First-principles data

Crystal	Space group	Method	Absorption of a small sphere in water (400 to 700 nm) [μm²/μm³]	Absorption of a small sphere in water (700 to 1350 nm) [μm²/μm³]
hexagonal ZrRhGa	P-62m, hexagonal	r2SCAN	9.9	5.7